Simulation summary

DFT (LDA) gives hexagonal ordered Si0.5Sn0.5 (P-6m2) a cell volume V (4 atoms) of 103.2 Å³.
DFT (LDA) predicts that Sr3Ta2O8 (R-3m) has a cell volume V (hexagonal axes, 39 atoms) of 575.0 Å³ and a volume per atom of 14.74 Å³.
PET-OMAD-S (machine-learned potential) gives orthorhombic Al5P2AsSb2 (Imm2) a cell volume V of 482.3 Å³ and a number of formula units Z of 2.
DFT-PBEsol gives Sr3Ga3Ge2TaO14 (P321) a cell volume V (Z = 1) of 309.9 Å³ and a volume per atom of 13.47 Å³.
DFT-PBEsol gives CrB-type ScGa a cell volume V (Z = 4) of 155.0 Å³.
DFT-PBEsol gives rhombohedral Y3GaO6 (R3) a cell volume V (hexagonal axes, Z = 3) of 388.3 Å³ and a volume per atom of 12.94 Å³.
optB86b-vdW predicts that Heusler Ni2NbAl has a cell volume V (Z = 4) of 211.7 Å³.
r²SCAN+rVV10 predicts that hexagonal HfCuPb (P63/mmc) has a cell volume V of 112.7 Å³ and a number of formula units Z of 2.